Calculated properties

BaCuSn2 (space group No. 63)
functional: r²SCAN
unit cell volume (16 atoms): 439.2 Å³
volume per atom: 27.45 Å³

C2GeSi5 (space group No. 35)
functional: PET-OMat-S (machine-learned potential)
cell volume: 245.3 Å³
number of formula units Z: 2
volume per atom: 15.33 Å³

AuAg8 (space group No. 139)
functional: GGA-PBEsol
cell volume V (18 atoms): 299.8 Å³
volume per atom: 16.66 Å³

TlNi4O8 (space group I4/m)
functional: r²SCAN
conventional cell volume: 259.7 Å³
number of formula units Z: 2
volume per atom: 9.990 Å³

TaMoCo4 (space group No. 216)
functional: r2SCAN+rVV10
remark: doubtful: a missing or small moment may come from starting with too little spin, or none
conventional cell volume (24 atoms): 286.2 Å³
volume per atom: 11.93 Å³

RuPt2AgAl4 (space group No. 47)
functional: GGA-PBEsol
volume of the unit cell: 114.3 Å³
number of formula units Z: 1

B2 PdTi (space group No. 221)
functional: GGA-PBEsol
unit-cell volume: 30.72 Å³
number of atoms in the cell: 2

SnZnO2 (space group No. 187)
functional: MACE-MPA-0 (machine-learned potential)
cell volume V (Z = 1): 60.42 Å³